DFT results

Crystal, Symmetry, System, Theory, Remark, Result
Ag2Te2O7, Imma, holes, HSE06 with spin–orbit coupling, "The holes are so heavy that they may hop rather than move in bands, which the calculation assumes", "Seebeck coefficient (1e+18 cm⁻³ doping, 300 K) 742 μV/K; Seebeck coefficient (1e+19 cm⁻³ doping, 300 K) 544 μV/K; Seebeck coefficient (1e+20 cm⁻³ doping, 300 K) 346 μV/K; Seebeck coefficient (1e+21 cm⁻³ doping, 300 K) 152 μV/K"
LaAgO2, P63/mmc, electrons, r²SCAN with spin–orbit coupling, -, "Seebeck coefficient (1e+18 cm⁻³ doping, 300 K) -470 μV/K; Seebeck coefficient (1e+19 cm⁻³ doping, 300 K) -277 μV/K; Seebeck coefficient (1e+21 cm⁻³ doping, 300 K) -60 μV/K"
PZT 75/25, "Cm, monoclinic", conduction electrons, HSE06 with spin–orbit coupling, -, "Seebeck coefficient (1e+18 cm⁻³ doping, 300 K) -409 μV/K; Seebeck coefficient (1e+19 cm⁻³ doping, 300 K) -224 μV/K; Seebeck coefficient (1e+20 cm⁻³ doping, 300 K) -92 μV/K; Seebeck coefficient (1e+21 cm⁻³ doping, 300 K) -29 μV/K"
K3MoO3(PO4), "C2/m, monoclinic", hole transport, HSE06 with spin–orbit coupling, "The holes are so heavy that they may hop rather than move in bands, which the calculation assumes", "Seebeck coefficient (1e+18 cm⁻³ doping, 300 K) 736 μV/K; Seebeck coefficient (1e+19 cm⁻³ doping, 300 K) 538 μV/K; Seebeck coefficient (1e+20 cm⁻³ doping, 300 K) 338 μV/K; Seebeck coefficient (1e+21 cm⁻³ doping, 300 K) 130 μV/K"
BaBi2Nb2O9, I4/mmm, holes, HSE06 with spin–orbit coupling, -, "Seebeck coefficient (1e+18 cm⁻³ doping, 300 K) 627 μV/K; Seebeck coefficient (1e+19 cm⁻³ doping, 300 K) 430 μV/K; Seebeck coefficient (1e+20 cm⁻³ doping, 300 K) 242 μV/K; Seebeck coefficient (1e+21 cm⁻³ doping, 300 K) 84 μV/K"
Ag2SiS3, "Cc, monoclinic", conduction electrons, HSE06 with spin–orbit coupling, -, "Seebeck coefficient (1e+18 cm⁻³ doping, 300 K) -310 μV/K; Seebeck coefficient (1e+19 cm⁻³ doping, 300 K) -134 μV/K; Seebeck coefficient (1e+20 cm⁻³ doping, 300 K) -35 μV/K"
In2GeS4, "C2/m, monoclinic", conduction electrons, r²SCAN with spin–orbit coupling, "The undoped crystal's own electrons and holes change the coefficient by 10 μV/K or more up to 10¹⁹ per cm³ at 900 K, and the second set's often at heavier doping and lower temperature too. Those values hang on the gap, and on giving electrons and holes the same relaxation time. r2SCAN usually makes a gap too narrow. HSE06 gives these bands a gap of 1.15 eV", "Seebeck coefficient (1e+18 cm⁻³ doping, 300 K) -435 μV/K; Seebeck coefficient (1e+19 cm⁻³ doping, 300 K) -247 μV/K; Seebeck coefficient (1e+20 cm⁻³ doping, 300 K) -113 μV/K; Seebeck coefficient (1e+21 cm⁻³ doping, 300 K) -31 μV/K"
Ba4InTaO8, "Cmmm, orthorhombic", hole transport, HSE06 with spin–orbit coupling, -, "Seebeck coefficient (1e+18 cm⁻³ doping, 300 K) 591 μV/K; Seebeck coefficient (1e+19 cm⁻³ doping, 300 K) 395 μV/K; Seebeck coefficient (1e+20 cm⁻³ doping, 300 K) 218 μV/K; Seebeck coefficient (1e+21 cm⁻³ doping, 300 K) 127 μV/K"
BaZnZr2N4, "Cmcm, orthorhombic", hole transport, HSE06 with spin–orbit coupling, -, "Seebeck coefficient (1e+18 cm⁻³ doping, 300 K) 605 μV/K; Seebeck coefficient (1e+19 cm⁻³ doping, 300 K) 408 μV/K; Seebeck coefficient (1e+20 cm⁻³ doping, 300 K) 216 μV/K; Seebeck coefficient (1e+21 cm⁻³ doping, 300 K) 71 μV/K"
Be2TeS, "I-42d, tetragonal", hole transport, r²SCAN with spin–orbit coupling, -, "Seebeck coefficient (1e+18 cm⁻³ doping, 300 K) 459 μV/K; Seebeck coefficient (1e+19 cm⁻³ doping, 300 K) 270 μV/K; Seebeck coefficient (1e+20 cm⁻³ doping, 300 K) 131 μV/K; Seebeck coefficient (1e+21 cm⁻³ doping, 300 K) 61 μV/K"
Ag2CdSiTeS3, "Cm, monoclinic", conduction electrons, HSE06 with spin–orbit coupling, -, "Seebeck coefficient (1e+18 cm⁻³ doping, 300 K) -289 μV/K; Seebeck coefficient (1e+19 cm⁻³ doping, 300 K) -118 μV/K; Seebeck coefficient (1e+20 cm⁻³ doping, 300 K) -31 μV/K"
Ba(AsF6)F, "P-1, triclinic", hole transport, r²SCAN with spin–orbit coupling, -, "Seebeck coefficient (1e+18 cm⁻³ doping, 300 K) 714 μV/K; Seebeck coefficient (1e+19 cm⁻³ doping, 300 K) 516 μV/K; Seebeck coefficient (1e+20 cm⁻³ doping, 300 K) 316 μV/K; Seebeck coefficient (1e+21 cm⁻³ doping, 300 K) 101 μV/K"